Calculated properties

formula; space group; case; theory; remark; magnetic moment per atom [Bohr magnetons per atom]
A15 Mo3Ge; Pm-3n; -; DFT-r2SCAN; -; 0.0
KBiVCl6; #163; -; r2SCAN+U+rVV10; -; 0.3
La2FeNiSi2; #115; -; DFT-r2SCAN; -; 0.0
Hf3Fe4Al; P4/mmm; -; DFT-r2SCAN; -; 0.0
Gd2RhAu; #38; -; DFT-r2SCAN; -; 3.7
Ni2AuCu; #99; (110) surface plane, 3.8-Å-thick slab; HSEsol; doubtful; 0.5
FeRh4CuGa2; #123; -; DFT-r2SCAN; -; 0.6
ordered LaCoGe0.5Si0.5; #99; -; DFT-r2SCAN; -; 0.2
DyCuOSe; P4/nmm; -; DFT-PBEsol; -; 1.2
Cu2MgO4; Cmcm; -; DFT-r2SCAN; -; 0.0
NaAmIrH6; F-43m; -; DFT-r2SCAN; -; 0.8
Sr2FeTcO6; #87; -; r2SCAN+U; -; 0.3
TiSnTe4; Cmc21; -; HSE06+D3; -; 0.0
Rb2CuCrSe4; #70; -; r2SCAN+rVV10; -; 0.1
RuNiPt4; Amm2; -; HISS; -; 0.9
TaFe2; #227; -; DFT-r2SCAN; -; 1.4